DFT results

r2SCAN+rVV10 predicts that K2GeAs2 [Ibam] has a band centre from the valence band top (filled shells, As 4s) of -9.88 eV, an electrons per atom (filled shells, As 4p) of 4.0 and a band centre from the valence band top (filled shells, As 4p) of -1.83 eV.

Stillinger-Weber (force field) gives CdZn3SeTe3 [Amm2] ((010) biaxial strain, ε = +0.5%) an energy relative to the unstrained cell of 0.399 meV/atom and a mean in-plane stress, positive in tension of 0.457 GPa.

r2SCAN+rVV10 gives C14H14MnN2O5S2 [C2/c] a net magnetic moment of 0.13 μB/atom.

HSE06 hybrid DFT predicts that O vacancy in Au2O(SeO3)2 [Pba2] (site 2a at 0 0 0.69) has a transition level above valence band (0/-1) of 2.23 eV and a transition level below conduction band (0/-1) of 0.77 eV.

r2SCAN+rVV10 predicts that BaCaBi [P4/nmm] has a states at the Fermi level per eV per atom of its element (Ba 5d) of 0.65, a states at the Fermi level per eV per atom of its element (Ca 3d) of 0.12, a states at the Fermi level per eV per atom of its element (Bi 6s) of 0.010 and a states at the Fermi level per eV per atom of its element (Bi 6p) of 0.087.

r2SCAN meta-GGA gives LaAsO3 [P21/c] (at 300 K) a median free path (heat carriers) of 33 nm, a median speed (heat carriers) of 2.6 km/s and a median lifetime (heat carriers) of 12 ps.

DFT (PBEsol) predicts that Y5AuSe4 [I4/m] (remark: without LO-TO splitting) has a highest zone-center phonon frequency of 202 cm-1.

r2SCAN+U predicts that CuCoO2 delafossite has a static dielectric constant of 10.7.

r2SCAN with HSE06 band edges gives Cd2SeTe (001) contacted by ZrSi2 (remark: this method failed a lab check: a barrier's change between two contacts on one III–V crystal; this method failed a lab check: a barrier's change between two nitrides or other such compounds on Si or Ge) an electron barrier of 0.132 eV and a hole barrier of 0.965 eV.

r2SCAN meta-GGA gives Zr6CoSn2 [P-62m] a colour CIELAB (L*) of 75, a colour CIELAB (a*) of 2, a colour CIELAB (b*) of 4 and a colour CIELAB (C*) of 4.

r2SCAN meta-GGA predicts that Sc4AlN5 [I4/m] has a volume of 10.9 Å³/atom.

r2SCAN+rVV10 gives Mg8InBi6 [R-3] an interband ε2 (0.5 eV) of 8.1, an interband ε2 (0.75 eV) of 4.1, an interband ε2 (1 eV) of 5.2, an interband ε2 (1.25 eV) of 11, an interband ε2 (1.5 eV) of 11 and an interband ε2 (2 eV) of 14.